crystal, space group, case, functional, remark, result
Ge₂ON₂, Cmc2₁, "Ge-site Er, chemical potential limit: equilibrium with host decomposition phases", r2SCAN with HSE06 band edges, further charges may be stable, formation energy at the VBM for charge state 0 5.53 eV; formation energy at the VBM for charge state -1 6.96 eV
LaSbO4, P21/c, "interstitial La, in the growth that favours it most", r2SCAN with HSE06 band edges, -, formation energy at the VBM for charge state +3 -4.55 eV; formation energy at the VBM for charge state +1 2.59 eV
tin monoxide, Pmn2₁, "O-site C, in the growth regime where the defect forms most readily", r2SCAN+rVV10 with HSE06 band edges, -, formation energy at the VBM for charge state +4 2.81 eV; formation energy at the VBM for charge state +3 2.74 eV; formation energy at the VBM for charge state +2 2.96 eV; formation energy at the VBM for charge state +1 3.48 eV; formation energy at the VBM for charge state 0 4.12 eV; formation energy at the VBM for charge state -1 4.79 eV
Sr₆SnO₈, Fm-3m, "Sr-site La, in the growth regime where the defect forms most readily", r2SCAN with HSE06 band edges, further charges may be stable, formation energy at the VBM for charge state +1 -2.67 eV; formation energy at the VBM for charge state -1 5.35 eV
CdAl₄As₄Se, R3m, "Se-on-As antisite, 3a site, fractional coordinates 0, 0, 0.05, growth limit where the defect forms most readily", r2SCAN with HSE06 band edges, -, formation energy at the VBM for charge state +1 -0.93 eV; formation energy at the VBM for charge state 0 1.26 eV
cesium hexafluorohafnate, P-3m1, "H interstitial defect, in the growth regime where the defect forms most readily", r2SCAN with HSE06 band edges, -, formation energy at the VBM for charge state +1 -3.81 eV; formation energy at the VBM for charge state 0 3.34 eV; formation energy at the VBM for charge state -1 8.72 eV
cubic SrTiO3, Pm-3m, "Fe on Sr's site, in the growth that favours it most", r2SCAN with HSE06 band edges, "The perfect crystal gains by a distortion that a defect or a carrier set off in another calculation, so it is probably unstable at 0 K, and these numbers are for the undistorted form", formation energy at the VBM for charge state 0 1.45 eV; formation energy at the VBM for charge state -1 4.59 eV
Sr₃CaHf₄O₁₂, Pm, "O-site N, Wyckoff 2c, x = 0.71, y = 0.29, z = 0.69, in the chemical potential limit that most favors the defect", r2SCAN with HSE06 band edges, further charges may be stable, formation energy at the VBM for charge state +3 -2.82 eV; formation energy at the VBM for charge state 0 2.08 eV; formation energy at the VBM for charge state -1 4.39 eV